r²SCAN predicts that BaRuInGa2 [P4/mmm] has a real part of the dielectric function at 633 nm of 15 and an imaginary dielectric function ε2(633 nm) of 16.

r²SCAN gives Sr2Pd3CuAs4 [P-4m2] a real part of the dielectric function at 633 nm of -6.1 and an imaginary dielectric function ε2(633 nm) of 7.4.

r²SCAN gives ScMg5Pt6 [Cmmm] a real part of the dielectric function at 633 nm of -10 and an imaginary dielectric function ε2(633 nm) of 18.

r²SCAN gives BiOTeSe2 [P4/nmm] a real part of the dielectric function at 633 nm of 1.5 and an imaginary dielectric function ε2(633 nm) of 7.4.

r²SCAN gives BaAuGa11 [C2/m] a real part of the dielectric function at 633 nm of -33 and an imaginary dielectric function ε2(633 nm) of 34.

r²SCAN gives Pt3Si [P21/m] a real part of the dielectric function at 633 nm of -4.3 and an imaginary dielectric function ε2(633 nm) of 21.

r²SCAN predicts that Li2MgPd2In2 [R-3m] has a real part of the dielectric function at 633 nm of -13 and an imaginary dielectric function ε2(633 nm) of 7.9.

r²SCAN predicts that La3RhAg2 [Cmmm] has a real part of the dielectric function at 633 nm of 2.3 and an imaginary dielectric function ε2(633 nm) of 16.

r2SCAN+rVV10 gives La2NTe [P4/nmm] a real part of the dielectric function at 633 nm of 3.3 and an imaginary dielectric function ε2(633 nm) of 2.4.

r²SCAN gives Ni2InSn [Pmm2] a real part of the dielectric function at 633 nm of -6.2 and an imaginary dielectric function ε2(633 nm) of 11.

r²SCAN predicts that LaRu2B2 [I4/mmm] has a real part of the dielectric function at 633 nm of 8.5 and an imaginary dielectric function ε2(633 nm) of 13.

r²SCAN predicts that TiTaRh [C2/m] has a real part of the dielectric function at 633 nm of 3.6 and an imaginary dielectric function ε2(633 nm) of 26.

r²SCAN predicts that CaMg14Zr [P4/mmm] has a real part of the dielectric function at 633 nm of -20 and an imaginary dielectric function ε2(633 nm) of 20.

r²SCAN predicts that CaIrIn2Ga2 [Pmma] has a real part of the dielectric function at 633 nm of 13 and an imaginary dielectric function ε2(633 nm) of 29.

r²SCAN gives YSc3C2Se2 [P3m1] a real part of the dielectric function at 633 nm of 13 and an imaginary dielectric function ε2(633 nm) of 9.9.

r²SCAN gives Fe3Si [Pm-3n] a real part of the dielectric function at 633 nm of 2.2 and an imaginary dielectric function ε2(633 nm) of 29.

r²SCAN predicts that CaYCuZn [F-43m] has a real part of the dielectric function at 633 nm of -2.4 and an imaginary dielectric function ε2(633 nm) of 5.2.

r²SCAN predicts that Ca3Pd2Pt [P4/mmm] has a real part of the dielectric function at 633 nm of -14 and an imaginary dielectric function ε2(633 nm) of 9.9.

r²SCAN predicts that Sc3TiC2Se2 [P3m1] has a real part of the dielectric function at 633 nm of 13 and an imaginary dielectric function ε2(633 nm) of 12.

r²SCAN gives HfZrCu2 [P4/mmm] a real part of the dielectric function at 633 nm of -2.1 and an imaginary dielectric function ε2(633 nm) of 15.

r²SCAN gives Pt5Cu7 [C222] a real part of the dielectric function at 633 nm of -14 and an imaginary dielectric function ε2(633 nm) of 22.

r²SCAN predicts that Y4Au3Al [Pmm2] has a real part of the dielectric function at 633 nm of -7.6 and an imaginary dielectric function ε2(633 nm) of 14.

r²SCAN predicts that Nb2Fe3Ru [P63/mmc] has a real part of the dielectric function at 633 nm of -2.6 and an imaginary dielectric function ε2(633 nm) of 32.

r²SCAN predicts that LaPtAl6 [P4/mmm] has a real part of the dielectric function at 633 nm of 1.6 and an imaginary dielectric function ε2(633 nm) of 23.

r²SCAN predicts that Au5As [Amm2] has a real part of the dielectric function at 633 nm of -18 and an imaginary dielectric function ε2(633 nm) of 20.

r²SCAN gives Sr2NiIrIn4 [Amm2] a real part of the dielectric function at 633 nm of -2.6 and an imaginary dielectric function ε2(633 nm) of 14.

r²SCAN gives Ca3Pd2Au2 [C2/m] a real part of the dielectric function at 633 nm of -7.5 and an imaginary dielectric function ε2(633 nm) of 8.8.

r2SCAN+U predicts that delafossite EuCuO2 has a real part of the dielectric function at 633 nm of 2.9 and an imaginary dielectric function ε2(633 nm) of 1.1.

r²SCAN gives Pd3Ge [Cmcm] a real part of the dielectric function at 633 nm of -6.4 and an imaginary dielectric function ε2(633 nm) of 16.

r²SCAN gives Fe5Co3 [P4/mmm] a real part of the dielectric function at 633 nm of -1.8 and an imaginary dielectric function ε2(633 nm) of 17.

r²SCAN gives ZrSiP2 [Pm] a real part of the dielectric function at 633 nm of 16 and an imaginary dielectric function ε2(633 nm) of 12.

r²SCAN predicts that Ca2Cu3Ga [P63/mmc] has a real part of the dielectric function at 633 nm of -2.7 and an imaginary dielectric function ε2(633 nm) of 17.